Task: estimate the r²SCAN+rVV10 result for C<sub>22</sub>H<sub>28</sub>MnN<sub>4</sub>O<sub>6</sub> (P-1).
Answer: N<sub>v</sub> at 300 K 1.1e+21 cm^-3, VB1–VB2 splitting in the spin channel of the VBM 0.20 eV and ΔE to VB top of opposite spin 1.88 eV

Task: estimate the r²SCAN+U result for Mn<sub>23</sub>FeO<sub>32</sub> (P-1).
Answer: N<sub>v</sub> at 300 K 1.3e+20 cm^-3, VB1–VB2 splitting in the spin channel of the VBM 0.03 eV and ΔE to VB top of opposite spin 0.24 eV

Task: estimate the r²SCAN+rVV10 result for C<sub>30</sub>H<sub>24</sub>Cl<sub>2</sub>CuN<sub>4</sub>O<sub>2</sub> (P-1).
Answer: N<sub>v</sub> at 300 K 2e+20 cm^-3, VB1–VB2 splitting in the spin channel of the VBM 0.54 eV and ΔE to VB top of opposite spin 0.61 eV

Task: estimate the r2SCAN result for NaEuAlH<sub>6</sub> (F-43m).
Answer: N<sub>v</sub> at 300 K 7.8e+19 cm^-3, VB1–VB2 splitting in the spin channel of the VBM 0.18 eV and ΔE to VB top of opposite spin 2.41 eV

Q: What does r²SCAN+U give for Mg(VO)<sub>4</sub>(PO<sub>4</sub>)<sub>4</sub> (P1)?
A: The N<sub>v</sub> at 300 K is 4.2e+20 cm^-3, the VB1–VB2 splitting in the spin channel of the VBM is 0.58 eV and the ΔE to VB top of opposite spin is 1.61 eV.

Q: What does r²SCAN+rVV10 give for C22H28N2NiO10 (P-1)?
A: The N<sub>v</sub> at 300 K is 4.6e+20 cm^-3, the VB1–VB2 splitting in the spin channel of the VBM is 0.15 eV and the ΔE to VB top of opposite spin is 0.21 eV.

Q: What does r²SCAN+U give for CrV2O5 (Cc)?
A: The N<sub>v</sub> at 300 K is 5.1e+20 cm^-3, the VB1–VB2 splitting in the spin channel of the VBM is 0.00 eV and the ΔE to VB top of opposite spin is 2.39 eV.

Task: estimate the r²SCAN+U+rVV10 result for Rb<sub>2</sub>NaVBr<sub>6</sub> (Fm-3m).
Answer: N<sub>v</sub> at 300 K 2.5e+20 cm^-3, VB1–VB2 splitting in the spin channel of the VBM 0.06 eV and ΔE to VB top of opposite spin 0.18 eV

Task: estimate the r²SCAN+U result for LiBaFeF<sub>6</sub> (P312).
Answer: N<sub>v</sub> at 300 K 9e+20 cm^-3, VB1–VB2 splitting in the spin channel of the VBM 0.00 eV and ΔE to VB top of opposite spin 0.88 eV

Q: What does r2SCAN give for Pb<sub>2</sub>EuAl<sub>3</sub>O<sub>8</sub> (Pn-3m)?
A: The N<sub>v</sub> at 300 K is 8.6e+20 cm^-3, the VB1–VB2 splitting in the spin channel of the VBM is 0.00 eV and the ΔE to VB top of opposite spin is 0.30 eV.

Q: What does r2SCAN give for CaAg<sub>2</sub>GaF<sub>8</sub> (P2/m)?
A: The N<sub>v</sub> at 300 K is 1.7e+21 cm^-3, the VB1–VB2 splitting in the spin channel of the VBM is 0.22 eV and the ΔE to VB top of opposite spin is 0.30 eV.

Q: What does r²SCAN+U give for Sr2UAmO6 (P21/c)?
A: The N<sub>v</sub> at 300 K is 7.4e+20 cm^-3, the VB1–VB2 splitting in the spin channel of the VBM is 0.00 eV and the ΔE to VB top of opposite spin is 2.32 eV.

Task: estimate the r²SCAN+U result for Ni<sub>2</sub>ZrSnO<sub>6</sub> (R3).
Answer: N<sub>v</sub> at 300 K 9.7e+20 cm^-3, VB1–VB2 splitting in the spin channel of the VBM 0.00 eV and ΔE to VB top of opposite spin 0.12 eV

Q: What does r²SCAN+U give for CaCr<sub>2</sub>O<sub>4</sub> (Fd-3m)?
A: The N<sub>v</sub> at 300 K is 6.5e+20 cm^-3, the VB1–VB2 splitting in the spin channel of the VBM is 0.15 eV and the ΔE to VB top of opposite spin is 1.56 eV.

Task: estimate the r²SCAN+U result for MgNiSnO(PO4)2 (Pnma).
Answer: N<sub>v</sub> at 300 K 1.7e+20 cm^-3, VB1–VB2 splitting in the spin channel of the VBM 0.00 eV and ΔE to VB top of opposite spin 0.64 eV

Q: What does r2SCAN give for RbK2AmV2O8 (P-3m1, no. 164)?
A: The N<sub>v</sub> at 300 K is 1.2e+21 cm^-3, the VB1–VB2 splitting in the spin channel of the VBM is 0.00 eV and the ΔE to VB top of opposite spin is 2.27 eV.

Task: estimate the r²SCAN+U+rVV10 result for KVCl<sub>5</sub> (Imm2).
Answer: N<sub>v</sub> at 300 K 5.6e+20 cm^-3, VB1–VB2 splitting in the spin channel of the VBM 0.31 eV and ΔE to VB top of opposite spin 0.39 eV

Q: What does r²SCAN+rVV10 give for (O2)PbF5 (P-1)?
A: The N<sub>v</sub> at 300 K is 9.2e+20 cm^-3, the VB1–VB2 splitting in the spin channel of the VBM is 0.36 eV and the ΔE to VB top of opposite spin is 0.47 eV.

Task: estimate the r²SCAN+U result for Mg<sub>31</sub>NiO<sub>32</sub> (Pm-3m).
Answer: N<sub>v</sub> at 300 K 3.8e+20 cm^-3, VB1–VB2 splitting in the spin channel of the VBM 0.00 eV and ΔE to VB top of opposite spin 0.36 eV

Q: What does r²SCAN+U give for BaV10O17 (C2/c)?
A: The N<sub>v</sub> at 300 K is 8.9e+20 cm^-3, the VB1–VB2 splitting in the spin channel of the VBM is 0.00 eV and the ΔE to VB top of opposite spin is 0.06 eV.

Task: estimate the r²SCAN+U result for ZnMnTa2O8 (C2).
Answer: N<sub>v</sub> at 300 K 2.9e+20 cm^-3, VB1–VB2 splitting in the spin channel of the VBM 0.01 eV and ΔE to VB top of opposite spin 0.09 eV

Q: What does r²SCAN+U give for NiCrO(PO4) (C2/c)?
A: The N<sub>v</sub> at 300 K is 7.4e+19 cm^-3, the VB1–VB2 splitting in the spin channel of the VBM is 0.39 eV and the ΔE to VB top of opposite spin is 0.19 eV.

Q: What does r²SCAN+U give for CoSb(PO4)2 (P-1)?
A: The N<sub>v</sub> at 300 K is 9.8e+20 cm^-3, the VB1–VB2 splitting in the spin channel of the VBM is 0.00 eV and the ΔE to VB top of opposite spin is 0.00 eV.

Task: estimate the r2SCAN result for Ba<sub>3</sub>NbO<sub>6</sub> (P1).
Answer: N<sub>v</sub> at 300 K 3.2e+20 cm^-3, VB1–VB2 splitting in the spin channel of the VBM 0.05 eV and ΔE to VB top of opposite spin 0.08 eV